Calculations on FrSbAs2O8 in P-3 with r2SCAN yield a zz component of the Fr electric-field-gradient tensor in its principal axis system of 14.6 ×10²¹ V/m², a Fr-site field-gradient asymmetry parameter of 0.00, a zz component of the Sb electric-field-gradient tensor in its principal axis system of -0.76 ×10²¹ V/m², a Sb-site field-gradient asymmetry parameter of 0.00, a magnitude of e²qQ/h at the Sb site of 10.0 MHz and a highest nuclear quadrupole resonance frequency of antimony of 3.00 MHz.

With r2SCAN, we obtain for BiAgO2 in C2/m a pressure coefficient of the band gap dE_g/dP of -57.4 meV/GPa, a calculated volume deformation potential of the band gap a_V of 2.58 eV and a bulk modulus of elasticity of 44.9 GPa.

With r2SCAN, we obtain for Al2ScY4 in R-3m an absorption cross section per particle volume (C_abs/V) for a small sphere immersed in water, 400 to 700 nm of 20 μm²/μm³ and an absorption cross section per particle volume (C_abs/V) for a small sphere immersed in water, 700 to 1350 nm of 6.0 μm²/μm³.

Calculations on ZrMgSb in P4/nmm with r2SCAN yield a number of electrons in occupied 4d states per Zr atom of 3.4, an occupied Zr 4d band centre relative to E_F of -1.47 eV, a number of electrons in occupied 5s states per Sb atom of 1.7, an occupied Sb 5s band centre relative to E_F of -9.68 eV, a number of electrons in occupied 5p states per Sb atom of 4.3 and an occupied Sb 5p band centre relative to E_F of -2.93 eV.